Ca7Pd2Au2 (Imm2) by r²SCAN => volume of the unit cell (22 atoms) 610.4 Å³